{"formula": "MgHg₂Te₃", "sg": "Cc, No. 9", "xc": "HSE06 hybrid DFT", "calculated bandgap energy [eV]": 1.05}
{"formula": "BaZr(PO4)2", "sg": "P-3m1", "xc": "HSE06 hybrid DFT", "electronic contribution to the dielectric constant": 2.80, "n": 1.67, "n_max − n_min": 0.000, "sub-bandgap reflectance": 0.064, "clamped-ion polarisability [Å³ per formula unit]": 16.3}
{"formula": "Sc₃Ir₄Zn", "sg": "Im-3m, No. 229", "case": "double counting: fixed, bands: pbesol, kelvin: 600", "xc": "PBEsol+DMFT at 600 K with a fixed double counting", "magnetic-ion character at the poorer band edge in DMFT, set to 0 if gapless or if a wide band determines the gap [%]": 0.00}
{"formula": "RhGa3", "sg": "Cmcm", "case": "(001) surface, ending in Ga over RhGa", "xc": "r2SCAN meta-GGA", "scalar surface stress ½ Tr f (positive if tensile) [N/m]": -0.2}
{"formula": "Hf₃AlB₄", "sg": "Pmmm, No. 47", "xc": "r2SCAN meta-GGA", "CIELAB lightness": 75, "CIE 1976 a* coordinate": 0.00, "CIELAB b*": -2, "metric chroma C*ab": 2}
{"formula": "NiMoO(PO₄)₂", "sg": "Pnma, No. 62", "xc": "r2SCAN+U", "remark": "the magnetic order is undecided", "magnetic moment per atom [μ_B/atom]": 0.15}
{"formula": "Ta4NbMn5", "sg": "P4/mmm", "xc": "r2SCAN meta-GGA", "Ta-5d N(EF) per eV per Ta atom": 0.13, "Nb-4d N(EF) per eV per Nb atom": 0.16, "Mn-3d N(EF) per eV per Mn atom": 0.22}
{"formula": "RbGeB₃O₇", "sg": "Pna2₁, No. 33", "xc": "r2SCAN meta-GGA", "electron effective mass for density of states calculations [m_e]": 0.60, "effective density of states in the conduction band at 300 K [per cm³]": 1.2e+19, "energy offset of the second conduction band from the first [eV]": 0.99, "effective mass of a hole (m*h) [m_e]": 11, "density-of-states mass md* for holes [m_e]": 7.2, "Nv at 300 K [per cm³]": 4.8e+20}